When 1T-chromium ditelluride is calculated with r²SCAN+rVV10, the unit cell volume is 77.99 Å³ and the number of formula units Z is 1.